Computed values

Bi2MgO6 (P42/mnm, no. 136), +3% uniaxial strain along [001], other dimensions held | DFT-r2SCAN | energy relative to the unstrained structure 9.612 meV per atom | σ_uniaxial (tensile > 0) 7.852 GPa
ordered Ba0.375Sr0.375Ca0.25 (Immm, no. 71) | DFT-r2SCAN | Ba–Ca nearest-neighbor distance 4.13 angstrom | Sr–Ca nearest-neighbor distance 4.13 angstrom | Ba–Sr nearest-neighbor distance 4.34 angstrom
SnCoMg2 (P63/mmc, no. 194) | DFT-HSE06 | incompressibility 82 GPa
Mo6V3Nb2 (C2/m, no. 12) | DFT-r2SCAN | modulus of rigidity (G) 80.9 GPa | Young's modulus 217 GPa | negative ratio of transverse to axial strain 0.34 | volumetric mass density 8.99 g cm⁻³ | K 232 GPa | elastic anisotropy (universal index) 0.65
Al5Sb3Te3 (Pm), Br substituting for Te (2-fold site), 1 in 9 | DFT-HSE06 | computed widest band gap in the vicinity of the Fermi level 1.639 eV | computed energy separation between the highest filled and lowest empty states 0.000 eV
copper chromium disulfide (R3m, no. 160) | DFT-r2SCAN | EFG Vzz (Cu) -4.41 ×10²¹ V/m² | asymmetry parameter η of the Cu EFG tensor 0.00 | magnitude of the Cu quadrupole coupling constant 23.5 MHz | highest Cu NQR frequency 11.7 MHz | EFG Vzz (Cr) 0.058 ×10²¹ V/m² | asymmetry parameter η of the Cr EFG tensor 0.00
FeSb2O6 (P-31m) | PBEsol+SOC | magnetic moment 0.45 Bohr magnetons per atom
BaNiGe (Pnma) | DFT-r2SCAN | Ni–Ge nearest-neighbor distance 2.30 angstrom | Ba–Ni nearest-neighbor distance 3.14 angstrom